Calculated properties

Crystal	Theory	First-shell O bond distance (max.) [angstrom]
Gd2S3-type yttrium oxide	hybrid DFT (HSE06)	2.688